DFT results

trigonal Sr₃TaAl₂O₉ in P-3m1, no. 164, Zn substitutional on Al, 1 in 6 / DFT-HSE06 / substitution energy E_sub: 7.33 eV
chalcopyrite cadmium germanium diarsenide in I-42d, no. 122, Ga substitutional on Cd, 1 in 8 / DFT-PBEsol / substitution energy E_sub: 0.15 eV
4H-zinc monosulfide in P6₃mc, no. 186, Ru substitutional on Zn (site 2 of 2), 1 in 16 / PET-OMat-S (machine-learned potential) / substitution energy E_sub: 3.29 eV
OsCl4 in Cmmm, Sb substituting for Os, 1 in 6 / r2SCAN+D3(BJ) / substitution energy E_sub: -1.01 eV
CaPdPtGe2 in Cmme, As substituting for Ge (5-fold site), 1 in 12 / DFT-r2SCAN / substitution energy E_sub: -0.28 eV
CaRhGa3 in I4mm, Si substituting for Ga (8-fold site), 1 in 15 / DFT (LDA) (remark: doubtful: it includes the strain energy of another functional's geometry) / substitution energy E_sub: -0.14 eV
CaCrF6 in R-3, Bi substituting for Ca, 1 in 4 / DFT-r2SCAN (remark: doubtful) / substitution energy E_sub: 4.08 eV
WCr4Ga in F-43m, Sb substituting for Cr, 1 in 16 / rev-vdW-DF2 (remark: doubtful: it includes the strain energy of another functional's geometry) / substitution energy E_sub: 2.11 eV
trigonal Zr₂Sn₃S₅Se₅ in P3m1, no. 156, As substitutional on Se (site 5 of 5), 1 in 15 / HSE06+D3(BJ) (remark: doubtful: it includes the strain energy of another functional's geometry) / substitution energy E_sub: 2.55 eV
Sn2WMo2S10 in P1, In substituting for Sn, 1 in 4 / PET-OMat-S (machine-learned potential) (remark: doubtful: it includes the strain energy of another functional's geometry) / substitution energy E_sub: -0.11 eV
Ba2Sr3InGa5 in P-6m2, Pb substituting for Ga (3-fold site), 1 in 20 / DFT-r2SCAN / substitution energy E_sub: 0.00 eV
cubic V₆PtGa in Pm-3, no. 200, Sn substitutional on Ga, 1 in 4 / DFT-HSE06 / substitution energy E_sub: 0.80 eV